First-principles data

cubic Ag2O (Pn-3m) by DFT-r2SCAN => unit-cell volume (6 atoms) 107.4 Å³, volume per atom 17.91 Å³